First-principles data

With DFT-LDA, we obtain for B2 LuPd a net moment of 0.00 μB/formula unit.

Calculations on Pb2CaFeO4 (space group Pmmm) with r2SCAN meta-GGA (remark: another spin order may be lower) yield a net moment of 3.80 μB/formula unit.

Calculations on pyrite-type ruthenium(IV) oxide with BLYP yield a net moment of 0.00 μB/formula unit.

With r²SCANh, we obtain for Bi16Zr7SnO40 (space group Cm) a net moment of 0.00 μB/formula unit.

Calculations on Lu2Cu4O5 (space group P2_1/m) with r2SCAN meta-GGA yield a net moment of 0.00 μB/formula unit.

With r²SCAN+U, we obtain for Ni3V2O8 (space group P21/c) a net moment of 0.00 μB/formula unit.

Calculations on CaSc2FeSe6 (space group R-3) with mTASK (remark: another spin order may be lower) yield a net moment of 4.76 μB/formula unit.

Calculations on Sm3VO7 (space group C2/m) with r2SCAN meta-GGA (remark: 4f moments left out) yield a net moment of 0.00 μB/formula unit.

Calculations on BaCuGe (space group Pnma) with r2SCAN meta-GGA yield a net moment of 0.00 μB/formula unit.

Calculations on Ca3CoNb2O9 (space group P2_1/c) with r²SCAN+U yield a net moment of 0.00 μB/formula unit.

With r²SCAN+rVV10, we obtain for InTeI (space group P6_3mc) a net moment of 0.00 μB/formula unit.

Calculations on MoReS3Te (space group P3m1) with LAK (remark: another spin order may be lower) yield a net moment of 0.93 μB/formula unit.

Calculations on ThCo4Ni4BeSi4 (space group I4/mcm) with r2SCAN meta-GGA (remark: the magnetic order is undecided) yield a net moment of 2.9 μB/formula unit.

Calculations on KPu2SnBr8 (space group P2/m) with r²SCAN+rVV10 yield a net moment of 11.00 μB/formula unit.

With r2SCAN meta-GGA, we obtain for LaThAl6 (space group P-6m2) a net moment of 0.00 μB/formula unit.

With HSE06 hybrid DFT, we obtain for K2MoBr5I (space group I4mm) (remark: another spin order may be lower) a net moment of 2.00 μB/formula unit.